DFT results

r2SCAN+rVV10 predicts that AgBi2O3F (P21/m) has an electron effective mass m_n* (density of states) of 0.97 mₑ, an effective conduction band density of states (300 K) of 2.4e+19 cm⁻³, an energy offset of the second conduction band from the first of 0.77 eV, a hole effective mass of 1.2 mₑ, a hole DOS mass m_dh of 1.5 mₑ and a N_v at room temperature of 4.5e+19 cm⁻³. r2SCAN predicts that a nearest-neighbor Y_Zr–N_O pair in m-ZrO2 has a ΔE relative to the closest pair (lowest found, q = -2, d = 3.88 Å) of -0.18 eV, a ΔE relative to the closest pair (lowest found, q = -2, d = 4.05 Å) of -0.17 eV, a ΔE relative to the closest pair (lowest found, q = -2, d = 4.27 Å) of -0.18 eV, a ΔE relative to the closest pair (lowest found, q = -2, d = 4.4 Å) of -0.19 eV, a ΔE relative to the closest pair (lowest found, q = -2, d = 4.47 Å) of -0.17 eV and a ΔE relative to the closest pair (lowest found, q = -2, d = 4.52 Å) of -0.09 eV. WC gives LaCr4Se8 (R-3m, #166) (ferromagnetically ordered) (remark: doubtful: it includes the strain energy of another functional's geometry) an E_f of -0.74 eV per atom. r2SCAN+rVV10 gives a Cd(0001) [P63/mmc]/C(111) [Fd-3m] junction a minimum atom–atom distance between film and substrate of 2.36 angstrom. MVS gives Ca2Ni2Ge (C2/c, #15) a N(E) within ~0.2 eV of E_F of 0.574 states/eV per atom. r2SCAN+SOC gives Cu_Zn (site 2 of 2) in Ti12AgZn3 (P4/mmm, #123) (1 out of 6) (remark: doubtful: it includes the strain energy of another functional's geometry) a substitution energy E_sub of 0.61 eV. r2SCAN predicts that ordered CaGa0.8Al0.2 (P4/mmm, #123) has a volume-normalized absorption cross section of a small nanosphere in water (400–700 nm) of 23 μm²/μm³ and a volume-normalized absorption cross section of a small nanosphere in water (700–1350 nm) of 6.0 μm²/μm³. r2SCAN gives Mg4SnS5 (Immm, #71) a direction-averaged hole mass m_h (harmonic mean) of 0.228 mₑ. SevenNet-l3i5+D3(BJ) (machine-learned potential) predicts that Cd4SnSiO8 (P2/m, #10) (remark: without LO-TO splitting) has a highest Γ-point phonon frequency of 747 cm⁻¹. r2SCAN + SOC gives electron carriers in CaMgO2 (Pnma, #62) a largest ratio of power factor to scattering time at room temperature of 3.6 ×10¹⁰ W/(m K² s), a largest ratio of power factor to scattering time at 600 K of 12 ×10¹⁰ W/(m K² s) and a largest ratio of power factor to scattering time at 900 K of 22 ×10¹⁰ W/(m K² s). r2SCAN+rVV10 gives Ba3GeSe5 (Pnma, #62) an electron occupation of the 5p subshell per barium atom of 6.0, an occupied Ba 5p band centre relative to the VBM of -12.67 eV, an electron occupation of the 4s subshell per germanium atom of 1.2, an occupied Ge 4s band centre relative to the VBM of -10.07 eV, an electron occupation of the 4p subshell per germanium atom of 2.4 and an electron occupation of the 4p subshell per selenium atom of 5.0. r2SCAN gives La2Au12Si7 (P-3, #147) a partial DOS of La 5d states at E_F per eV and La atom of 0.42, a partial DOS of La 4f states at E_F per eV and La atom of 0.088, a partial DOS of Au 5d states at E_F per eV and Au atom of 0.083 and a partial DOS of Si 3p states at E_F per eV and Si atom of 0.32.